DFT results

rhombohedral LaHfN2 in R-3m
functional: r²SCAN
mean atomic volume: 14 Å3/atom

orthorhombic CsRbK2Zn2O4 in Amm2
functional: GGA-PBEsol
mean atomic volume: 22 Å3/atom